## CsCl-type RhAl
PET-MAD (a learned potential that was trained on r2SCAN), at its own relaxed structure and not DFT's results
conventional cell volume: 26.48 Å³
number of atoms in the cell: 2
volume per atom: 13.24 Å³

## MgAg$_2$Ga$_2$ [R$\bar{3}$m]
DFT (r2SCAN) results
cell volume (hexagonal axes, 15 atoms): 266.1 Å³

## Hg$_3$As$_2$Se$_6$ [I$\bar{4}$3m]
r2SCAN+rVV10 results
cell volume: 1322 Å³
number of formula units Z: 4
volume per atom: 30.05 Å³

## La$_2$SbF$_2$Cl [P4mm]
SevenNet-0 (machine-learned potential) results
remark: doubtful: it relaxed to a cell whose proportions differ from the given one's by over 8%
conventional cell volume (Z = 1): 138.0 Å³
volume per atom: 22.99 Å³

## SiPS [Pnma]
DFT (r2SCAN) results
unit cell volume (Z = 8): 516.5 Å³
volume per atom: 21.52 Å³

## La6Ti3O2 [I4/mmm]
MACE-MPA-0 (machine-learned potential) results
unit cell volume (22 atoms): 587.7 Å³

## AgBiSnSe$_3$ [R3m]
HSEsol results
unit cell volume (hexagonal axes, 18 atoms): 479.9 Å³

## HfTi$_4$VN$_6$ [P3m1]
DFT (r2SCAN) results
cell volume: 116.4 Å³
number of formula units Z: 1

## Ca$_6$Mg$_2$O [Fm$\bar{3}$m]
DFT (r2SCAN) results
volume of the unit cell: 1077 Å³
number of atoms in the cell: 36

## GeSi$_3$O$_8$ [C2]
rigid-ion Morse (force field) results
cell volume V: 347.8 Å³
number of formula units Z: 2

## PtAuNiGa [P4/nmm]
MACE-MPA-0 (machine-learned potential) results
unit cell volume: 117.4 Å³
number of atoms in the cell: 8

## MgTe$_2$ [P6$_3$/mmc]
DFT (r2SCAN) results
unit-cell volume: 197.7 Å³
number of formula units Z: 2
volume per atom: 32.95 Å³